Computed values

According to r²SCAN + SOC, Tl3BSe3 [P2_1/m] (remark: The undoped crystal's own electrons and holes change the coefficient by 10 μV/K or more up to 10¹⁸ per cm³ at 900 K, and the second set's often at heavier doping and lower temperature too. Those values hang on the gap, and on giving electrons and holes the same relaxation time. r2SCAN usually makes a gap too narrow. HSE06 gives these bands a gap of 1.10 eV) has an intrinsic σ/τ at 600 K of 0.00085 ×10¹⁸ per Ω m s and an intrinsic σ/τ at 900 K of 0.031 ×10¹⁸ per Ω m s.
According to HSE06 + SOC, ordered Mg0.5Hg0.5Se [Cm] has an intrinsic σ/τ at 900 K of 0.00071 ×10¹⁸ per Ω m s.
At the r²SCAN + SOC level, AuF [P2_1/m] (remark: The undoped crystal's own electrons and holes change the coefficient by 10 μV/K or more up to 10²⁰ per cm³ at 300 K, up to 10²⁰ at 600 K and up to 10²⁰ at 900 K, and the second set's often at heavier doping and lower temperature too. Those values hang on the overlap, and on giving electrons and holes the same relaxation time. r2SCAN can close a real gap. HSE06 gives these bands a gap of 0.23 eV) shows an undoped electrical conductivity over relaxation time along the best-conducting direction at 300 K of 16 ×10¹⁸ per Ω m s, an undoped electrical conductivity over relaxation time along the best-conducting direction at 600 K of 25 ×10¹⁸ per Ω m s, an undoped electrical conductivity over relaxation time along the best-conducting direction at 900 K of 36 ×10¹⁸ per Ω m s, an undoped electrical conductivity over relaxation time along the second principal axis at 300 K of 15 ×10¹⁸ per Ω m s, an undoped electrical conductivity over relaxation time along the second principal axis at 600 K of 22 ×10¹⁸ per Ω m s and an undoped electrical conductivity over relaxation time along the second principal axis at 900 K of 28 ×10¹⁸ per Ω m s.
According to HSE06 + SOC, MgAg2GeTe4 [I-42m] has an undoped electrical conductivity over relaxation time along the a axis at 300 K of 5.9e-06 ×10¹⁸ per Ω m s, an undoped electrical conductivity over relaxation time along the a axis at 600 K of 0.0069 ×10¹⁸ per Ω m s, an undoped electrical conductivity over relaxation time along the a axis at 900 K of 0.11 ×10¹⁸ per Ω m s, an undoped electrical conductivity over relaxation time along the c axis at 300 K of 5.1e-06 ×10¹⁸ per Ω m s, an undoped electrical conductivity over relaxation time along the c axis at 600 K of 0.0057 ×10¹⁸ per Ω m s and an undoped electrical conductivity over relaxation time along the c axis at 900 K of 0.080 ×10¹⁸ per Ω m s.
At the HSE06 + SOC level, SnLaBa2S5 [Cmc2_1] shows an undoped electrical conductivity over relaxation time along the a axis at 300 K of 290 ×10¹⁸ per Ω m s, an undoped electrical conductivity over relaxation time along the a axis at 600 K of 290 ×10¹⁸ per Ω m s, an undoped electrical conductivity over relaxation time along the a axis at 900 K of 290 ×10¹⁸ per Ω m s, an intrinsic electrical conductivity in the b direction divided by the relaxation time at 300 K of 0.017 ×10¹⁸ per Ω m s, an intrinsic electrical conductivity in the b direction divided by the relaxation time at 600 K of 0.020 ×10¹⁸ per Ω m s and an intrinsic electrical conductivity in the b direction divided by the relaxation time at 900 K of 0.029 ×10¹⁸ per Ω m s.
According to HSE06 + SOC, ScCuS2 [P3m1] has an intrinsic σ/τ at 900 K of 0.00013 ×10¹⁸ per Ω m s.
According to r²SCAN + SOC, CuNa2P [Cmcm] (remark: The undoped crystal's own electrons and holes change the coefficient by 10 μV/K or more up to 10¹⁹ per cm³ at 900 K, and the second set's often at heavier doping and lower temperature too. Those values hang on the gap, and on giving electrons and holes the same relaxation time. r2SCAN usually makes a gap too narrow. HSE06 gives these bands a gap of 1.31 eV) has an intrinsic σ/τ at 600 K of 0.0024 ×10¹⁸ per Ω m s and an intrinsic σ/τ at 900 K of 0.072 ×10¹⁸ per Ω m s.
According to r²SCAN + SOC, Y2Se2S [Cmcm] (remark: The undoped crystal's own electrons and holes change the coefficient by 10 μV/K or more up to 10¹⁸ per cm³ at 900 K, and the second set's often at heavier doping and lower temperature too. Those values hang on the gap, and on giving electrons and holes the same relaxation time. r2SCAN usually makes a gap too narrow. HSE06 gives these bands a gap of 1.27 eV) has an intrinsic σ/τ at 600 K of 0.00064 ×10¹⁸ per Ω m s and an intrinsic σ/τ at 900 K of 0.020 ×10¹⁸ per Ω m s.
According to r²SCAN + SOC, chalcopyrite SnZnN2 [I-42d] (remark: The undoped crystal's own electrons and holes change the coefficient by 10 μV/K or more up to 10¹⁹ per cm³ at 600 K and up to 10²⁰ at 900 K, and the second set's often at heavier doping and lower temperature too. Those values, of which some even have their sign reversed, hang on the gap, and on giving electrons and holes the same relaxation time. r2SCAN usually makes a gap too narrow. HSE06 gives these bands a gap of 1.18 eV) has an undoped electrical conductivity over relaxation time along the a axis at 300 K of 0.0015 ×10¹⁸ per Ω m s, an undoped electrical conductivity over relaxation time along the a axis at 600 K of 0.16 ×10¹⁸ per Ω m s, an undoped electrical conductivity over relaxation time along the a axis at 900 K of 0.84 ×10¹⁸ per Ω m s, an undoped electrical conductivity over relaxation time along the c axis at 300 K of 0.0014 ×10¹⁸ per Ω m s, an undoped electrical conductivity over relaxation time along the c axis at 600 K of 0.15 ×10¹⁸ per Ω m s and an undoped electrical conductivity over relaxation time along the c axis at 900 K of 0.82 ×10¹⁸ per Ω m s.
According to r²SCAN + SOC, ordered Hf0.25Zr0.75S2 [R-3m] (remark: The undoped crystal's own electrons and holes change the coefficient by 10 μV/K or more up to 10¹⁸ per cm³ at 900 K, and the second set's often at heavier doping and lower temperature too. Those values hang on the gap, and on giving electrons and holes the same relaxation time. r2SCAN usually makes a gap too narrow. HSE06 gives these bands a gap of 1.60 eV) has an undoped electrical conductivity over relaxation time along the a axis at 600 K of 0.00024 ×10¹⁸ per Ω m s, an undoped electrical conductivity over relaxation time along the a axis at 900 K of 0.017 ×10¹⁸ per Ω m s, an undoped electrical conductivity over relaxation time along the c axis at 600 K of 0.00029 ×10¹⁸ per Ω m s and an undoped electrical conductivity over relaxation time along the c axis at 900 K of 0.018 ×10¹⁸ per Ω m s.
According to r²SCAN + SOC, AlGaTe3 [Cc] (remark: The undoped crystal's own electrons and holes change the coefficient by 10 μV/K or more up to 10¹⁸ per cm³ at 900 K, and the second set's often at heavier doping and lower temperature too. Those values hang on the gap, and on giving electrons and holes the same relaxation time. r2SCAN usually makes a gap too narrow. HSE06 gives these bands a gap of 1.23 eV) has an undoped electrical conductivity over relaxation time along the best-conducting direction at 600 K of 0.0017 ×10¹⁸ per Ω m s, an undoped electrical conductivity over relaxation time along the best-conducting direction at 900 K of 0.051 ×10¹⁸ per Ω m s, an undoped electrical conductivity over relaxation time along the second principal axis at 600 K of 0.00087 ×10¹⁸ per Ω m s, an undoped electrical conductivity over relaxation time along the second principal axis at 900 K of 0.027 ×10¹⁸ per Ω m s, a σ/τ (no doping, third principal direction, T = 600 K) of 0.00071 ×10¹⁸ per Ω m s and a σ/τ (no doping, third principal direction, T = 900 K) of 0.021 ×10¹⁸ per Ω m s.
At the r²SCAN + SOC level, HfTi2Ni3PdAs4 [Pm] (remark: The undoped crystal's own electrons and holes change the coefficient by 10 μV/K or more up to 10²⁰ per cm³ at 300 K, up to 10²¹ at 600 K and up to 10²¹ at 900 K, and the second set's often at heavier doping and lower temperature too. Those values, of which some even have their sign reversed, hang on the overlap, and on giving electrons and holes the same relaxation time. r2SCAN can close a real gap. HSE06 gives these bands no gap) shows an undoped electrical conductivity over relaxation time along the best-conducting direction at 300 K of 24 ×10¹⁸ per Ω m s, an undoped electrical conductivity over relaxation time along the best-conducting direction at 600 K of 32 ×10¹⁸ per Ω m s, an undoped electrical conductivity over relaxation time along the best-conducting direction at 900 K of 41 ×10¹⁸ per Ω m s, an undoped electrical conductivity over relaxation time along the second principal axis at 300 K of 9.7 ×10¹⁸ per Ω m s, an undoped electrical conductivity over relaxation time along the second principal axis at 600 K of 14 ×10¹⁸ per Ω m s and an undoped electrical conductivity over relaxation time along the second principal axis at 900 K of 18 ×10¹⁸ per Ω m s.